DFT results

At the r2SCAN+rVV10 level, C16H20CaO12P2 in P-1 shows a vibrational free energy at 50 K of 198 meV per atom, a vibrational free energy at 100 K of 197 meV per atom, a vibrational free energy at 200 K of 191 meV per atom, a vibrational free energy at 298 K of 182 meV per atom, a vibrational free energy at 600 K of 135 meV per atom and a vibrational free energy at 1000 K of 33 meV per atom.

At the r2SCAN meta-GGA level, HfTiN in Pmn2₁, #31 shows an absorptive part of the interband relative permittivity at 3 eV of 13 and an absorptive part of the interband relative permittivity at 5 eV of 7.3.

At the r2SCAN meta-GGA level, In₄Sn₃O₁₂ in P1, #1 shows a maximum Pockels coefficient r_max of 1.83 pm/V, a maximum electro-optic figure of merit n³r of 16.9 pm/V and a largest electro-optic n³r normalised to the permittivity along the field of 0.94 pm/V.

According to rVV10, Cs2PbSe2O8 in R-3m has an effective mass of electrons of 0.62 m₀.

At the Stillinger-Weber (force field) level, Cd₃ZnSe₄ in Amm2, #38 (+1.2% shear deformation between [010] and [100]) shows a softest optical mode frequency at q = 0 (negative if unstable) of 73.39 cm^-1.

At the r2SCAN with HSE06 band edges level, S vacancy in AgCd2GaS4 in Pmn21 (site 4b at 0.23 0.67 0.61) (remark: further charges may be stable) shows a ZPL (h⁺ capture at q = +1) of 1.42 eV, a structural relaxation energy after a defect of charge +1 captures a hole of 1.06 eV, an average vibrational quantum for hole capture by a center of charge +1 of 18 meV, a lower limit on the Huang–Rhys factor for hole capture by a center of charge +1 of 59.4 and a ΔEb (classical, nonradiative hole capture, q = +1) of 0.03 eV.

At the r2SCAN meta-GGA level, a (110)-oriented surface of KAu(SO₄)₂ in C2/c, #15 (K-terminated, with 2 O beneath) shows a specific surface energy of 0.24 J m-2.

At the r2SCAN meta-GGA level, Sr₈Sn₂Si in C2/m, #12 shows a C46 of 0.7 GPa.

At the r2SCAN+U level, α-calcium chromite (600 K) shows a median phonon group velocity (heat-carrying modes, κ_max direction) of 3.6 km s⁻¹ and a median lifetime of phonons carrying heat along the best-conducting direction of 4.4 ps.

According to r2SCAN meta-GGA, Sc₇Cl₁₀ (heptascandium decachloride) in C2/m, #12 has an effective mass of electrons of 16.00 m₀.

At the r2SCAN+rVV10 level, In2SiS3 in P-1 shows a formation energy of -0.57 eV per atom.

At the HSE06 hybrid DFT level, Bi2W3O10(TeO3)2 in C2/c shows a calculated min. direct gap of 4.21 eV, a calculated electronic band gap Eg with SOC included of 3.95 eV and a calculated lowest direct bandgap including spin-orbit interaction of 4.02 eV.